{"compound": "chromium monogermanide (CrGe)", "space_group": "P2₁3", "method": "r2SCAN", "specific heat at 300 K [J/(g K)]": 0.395, "electrons part of heat capacity [J/(mol K)]": 0.6}
{"compound": "PdTe₂Se", "space_group": "P1̄", "method": "r2SCAN+rVV10", "energy above hull [meV/atom]": 104, "cohesive energy [eV/atom]": 3.20, "states at Fermi level [per eV per atom]": 0.31, "unenhanced Sommerfeld coefficient [mJ/(mol K²)]": 2.92, "density [g/cm³]": 6.63, "formation energy with spin-orbit coupling [eV/atom]": -0.157}